First-principles data

r2SCAN predicts that Sr2NiPt3Al4 (P-4m2) has an absorption of a small sphere in water (400 to 700 nm) of 28 μm²/μm³ and an absorption of a small sphere in water (700 to 1350 nm) of 5.1 μm²/μm³.
r2SCAN predicts that Ca2ZrPt4Ga3 (P-4m2) has an absorption of a small sphere in water (400 to 700 nm) of 21 μm²/μm³ and an absorption of a small sphere in water (700 to 1350 nm) of 5.7 μm²/μm³.
r2SCAN predicts that ScHf2Al2 (P4/mbm) has an absorption of a small sphere in water (400 to 700 nm) of 19 μm²/μm³ and an absorption of a small sphere in water (700 to 1350 nm) of 6.3 μm²/μm³.
r2SCAN gives ScPt2ZnGa2 (P-3m1) an absorption of a small sphere in water (400 to 700 nm) of 20 μm²/μm³ and an absorption of a small sphere in water (700 to 1350 nm) of 5.1 μm²/μm³.
r2SCAN gives ScMgPdIn (F-43m) an absorption of a small sphere in water (400 to 700 nm) of 23 μm²/μm³ and an absorption of a small sphere in water (700 to 1350 nm) of 6.3 μm²/μm³.
r2SCAN gives HfTa4Nb2 (Ama2) an absorption of a small sphere in water (400 to 700 nm) of 12 μm²/μm³ and an absorption of a small sphere in water (700 to 1350 nm) of 2.9 μm²/μm³.
r2SCAN+rVV10 gives SbAs3 (R3m) an absorption of a small sphere in water (400 to 700 nm) of 7.4 μm²/μm³ and an absorption of a small sphere in water (700 to 1350 nm) of 3.1 μm²/μm³.
r2SCAN predicts that Sr2Pt4Ge3Bi (P-4m2) has an absorption of a small sphere in water (400 to 700 nm) of 27 μm²/μm³ and an absorption of a small sphere in water (700 to 1350 nm) of 5.3 μm²/μm³.
r2SCAN predicts that YNi3Si3 (I4/mmm) has an absorption of a small sphere in water (400 to 700 nm) of 17 μm²/μm³ and an absorption of a small sphere in water (700 to 1350 nm) of 8.7 μm²/μm³.
r2SCAN gives WMo2Cr3 (Cmmm) an absorption of a small sphere in water (400 to 700 nm) of 8.0 μm²/μm³ and an absorption of a small sphere in water (700 to 1350 nm) of 3.3 μm²/μm³.
r2SCAN+rVV10 predicts that LaSb3 (C2/m) has an absorption of a small sphere in water (400 to 700 nm) of 12 μm²/μm³ and an absorption of a small sphere in water (700 to 1350 nm) of 4.6 μm²/μm³.
r2SCAN+rVV10 gives Bi2Nb3Se6 (P6_3/mcm) an absorption of a small sphere in water (400 to 700 nm) of 11 μm²/μm³ and an absorption of a small sphere in water (700 to 1350 nm) of 4.2 μm²/μm³.
r2SCAN gives Au3Ga (Imm2) an absorption of a small sphere in water (400 to 700 nm) of 20 μm²/μm³ and an absorption of a small sphere in water (700 to 1350 nm) of 2.5 μm²/μm³.
r2SCAN+rVV10 predicts that Ba5Te4I (Immm) has an absorption of a small sphere in water (400 to 700 nm) of 1.3 μm²/μm³ and an absorption of a small sphere in water (700 to 1350 nm) of 4.5 μm²/μm³.
r2SCAN predicts that Fe5Pt (Cmmm) has an absorption of a small sphere in water (400 to 700 nm) of 16 μm²/μm³ and an absorption of a small sphere in water (700 to 1350 nm) of 5.0 μm²/μm³.
r2SCAN gives Sr2CaYS4 (P2/m) an absorption of a small sphere in water (400 to 700 nm) of 2.3 μm²/μm³ and an absorption of a small sphere in water (700 to 1350 nm) of 30 μm²/μm³.
r2SCAN predicts that Pd4Cu5Au (P4/mmm) has an absorption of a small sphere in water (400 to 700 nm) of 20 μm²/μm³ and an absorption of a small sphere in water (700 to 1350 nm) of 4.6 μm²/μm³.
r2SCAN gives MnNiCu2 (I4/mmm) an absorption of a small sphere in water (400 to 700 nm) of 14 μm²/μm³ and an absorption of a small sphere in water (700 to 1350 nm) of 6.6 μm²/μm³.
r2SCAN predicts that Rh3Ga (Pmmn) has an absorption of a small sphere in water (400 to 700 nm) of 11 μm²/μm³ and an absorption of a small sphere in water (700 to 1350 nm) of 2.8 μm²/μm³.
r2SCAN gives fluorite-type lanthanum dihydride an absorption of a small sphere in water (400 to 700 nm) of 22 μm²/μm³ and an absorption of a small sphere in water (700 to 1350 nm) of 19 μm²/μm³.
r2SCAN predicts that elemental mercury (Cmmm) has an absorption of a small sphere in water (400 to 700 nm) of 10 μm²/μm³ and an absorption of a small sphere in water (700 to 1350 nm) of 12 μm²/μm³.
r2SCAN predicts that Sc3IrAl3Si2 (P-62m) has an absorption of a small sphere in water (400 to 700 nm) of 10 μm²/μm³ and an absorption of a small sphere in water (700 to 1350 nm) of 3.7 μm²/μm³.
r2SCAN gives Cu2Zn8Al (C2/m) an absorption of a small sphere in water (400 to 700 nm) of 9.3 μm²/μm³ and an absorption of a small sphere in water (700 to 1350 nm) of 1.4 μm²/μm³.
r2SCAN predicts that FeCo2Pt (I-4m2) has an absorption of a small sphere in water (400 to 700 nm) of 12 μm²/μm³ and an absorption of a small sphere in water (700 to 1350 nm) of 4.6 μm²/μm³.
r2SCAN predicts that ScPd2Zn3 (P6/mmm) has an absorption of a small sphere in water (400 to 700 nm) of 21 μm²/μm³ and an absorption of a small sphere in water (700 to 1350 nm) of 5.0 μm²/μm³.
r2SCAN predicts that CrZn6 (Fm-3m) has an absorption of a small sphere in water (400 to 700 nm) of 11 μm²/μm³ and an absorption of a small sphere in water (700 to 1350 nm) of 3.8 μm²/μm³.
r2SCAN gives HoBe13 (Fm-3c) an absorption of a small sphere in water (400 to 700 nm) of 15 μm²/μm³ and an absorption of a small sphere in water (700 to 1350 nm) of 8.3 μm²/μm³.
r2SCAN predicts that Sc2NiIrAl4 (Amm2) has an absorption of a small sphere in water (400 to 700 nm) of 18 μm²/μm³ and an absorption of a small sphere in water (700 to 1350 nm) of 5.3 μm²/μm³.
r2SCAN gives Ca2Zn3Sn (Fmmm) an absorption of a small sphere in water (400 to 700 nm) of 23 μm²/μm³ and an absorption of a small sphere in water (700 to 1350 nm) of 4.6 μm²/μm³.
r2SCAN gives Ca3Hf2TiAs6 (C2/m) an absorption of a small sphere in water (400 to 700 nm) of 15 μm²/μm³ and an absorption of a small sphere in water (700 to 1350 nm) of 5.0 μm²/μm³.
r2SCAN gives Mg2Ni2Ga (Immm) an absorption of a small sphere in water (400 to 700 nm) of 19 μm²/μm³ and an absorption of a small sphere in water (700 to 1350 nm) of 6.7 μm²/μm³.
r2SCAN+rVV10 predicts that Pd2InTe3 (P-3m1) has an absorption of a small sphere in water (400 to 700 nm) of 17 μm²/μm³ and an absorption of a small sphere in water (700 to 1350 nm) of 3.8 μm²/μm³.